Formula; Symmetry; Functional; Result
tetragonal ordered Hg0.2Cd0.8Te; I-4, tetragonal; the study of doping limits (r2SCAN, against HSE06's band edges); "p-type dopability limit above the valence band edge -0.22 eV; CBM energy minus n-type Fermi-level pinning energy -0.21 eV"
orthorhombic Ag2GeTe2S; Cmc21, orthorhombic; the study of doping limits (r2SCAN, against HSE06's band edges); p-type dopability limit above the valence band edge -0.04 eV